DFT results

crystal & symmetry & functional & formation energy relative to the convex hull [meV atom⁻¹] & cohesive energy E$_{c}$ [eV per atom] & electronic density of states at the Fermi level N(E$_{F}$) [per eV per atom] & unrenormalized Sommerfeld coefficient γ$_{0}$ [mJ/(mol K²)] & mass density [g/cm³] \\
\hline
Nb5Ru10AlB4 & P4/m & DFT-r2SCAN & 0.0 & 6.75 & 0.29 & 13.6 & 9.86 \\